Simulation summary

PET-OMat-S (machine-learned potential) run on Zr₂MnIr₂CuAl₂ [P4̄m2], P4̄m2 configuration, 33% heteroatomic pairs finished: energy relative to the P4̄m2 ordering with 100% unlike pairs = 79.72 meV per atom